First-principles data

| Formula | Space group | Theory | Remark | Result |
|---|---|---|---|---|
| aluminium tantalate | I41md | DFT-PBEsol | - | cell volume V 249.2 Å³; number of formula units Z 4 |
| Li2BeZnSb2 | I-42d | DFT-r2SCAN | - | unit cell volume (Z = 4) 446.9 Å³ |
| perovskite lutetium chromite | - | DFT-r2SCAN | - | unit cell volume 212.0 Å³; number of atoms in the cell 20 |
| Nb6PbS16 | Amm2 | DFT-r2SCAN | - | volume of the conventional unit cell 1061 Å³; number of atoms in the cell 46 |
| wolfram | P6/mmm | DFT (LDA) | - | cell volume V 47.31 Å³; number of atoms in the cell 3 |
| Ca3Ag2Ga | P4/mmm | r2SCAN+SOC | - | volume of the conventional unit cell 148.5 Å³; number of formula units Z 1 |
| MoCrN2 | P-3m1 | DFT-PBE | doubtful | volume of the conventional unit cell (Z = 1) 36.48 Å³ |
| Ir6WTa | P-6m2 | HISS+SOC | - | conventional cell volume 114.3 Å³; number of formula units Z 1; volume per atom 14.29 Å³ |
| V2AgGa | P4/mmm | DFT-r2SCAN | - | unit cell volume (Z = 1) 57.61 Å³; volume per atom 14.40 Å³ |
| Pt3Cd2Si | R-3m | DFT-PBEsol | - | volume of the unit cell (hexagonal axes, Z = 3) 294.7 Å³ |
| Ag6TiLa | Pm | DFT-r2SCAN | - | conventional cell volume (Z = 8) 1271 Å³ |
| MoZrN2 | R-3m | DFT-r2SCAN | - | conventional cell volume (hexagonal axes, Z = 3) 132.7 Å³ |
| Pb5Se3Te2 | Immm | PET-OMat-S (machine-learned potential) | - | unit cell volume 643.6 Å³; number of atoms in the cell 20 |
| PbPdPt2O6 | Cmmm | DFT (LDA) | - | unit cell volume 241.9 Å³; number of atoms in the cell 20 |
| NiPtMo | Imm2 | RPBE | - | unit cell volume (6 atoms) 85.05 Å³ |
| Sn2Pt4La | I4/mcm | DFT-r2SCAN | - | unit cell volume (28 atoms) 568.4 Å³; volume per atom 20.30 Å³ |
| NiPdW | Cmcm | DFT-HSE06 | - | unit-cell volume (12 atoms) 160.3 Å³ |
| Hg8Pt | I4/mmm | DFT-r2SCAN | - | cell volume 404.1 Å³; number of formula units Z 2 |
| Co4H | Ibam | DFT-r2SCAN | - | cell volume V 183.6 Å³; number of formula units Z 4; volume per atom 9.180 Å³ |
| Sn2RuY2 | C2/m | DFT-r2SCAN | - | cell volume 483.8 Å³; number of atoms in the cell 20; volume per atom 24.19 Å³ |
| RhClI2 | C2/m | HSE06+D3 | - | unit cell volume (Z = 4) 485.8 Å³; volume per atom 30.36 Å³ |
| Be2SeS | P-4m2 | DFT-HSE06 | - | cell volume V 62.48 Å³; number of formula units Z 1; volume per atom 15.62 Å³ |
| Lu2TaNbO8 | Immm | DFT-PBEsol | - | unit cell volume 305.3 Å³; number of formula units Z 2 |
| Cd2Mg2S3Se | P3m1 | PBEsol+D3 | - | volume of the unit cell 190.3 Å³; number of atoms in the cell 8 |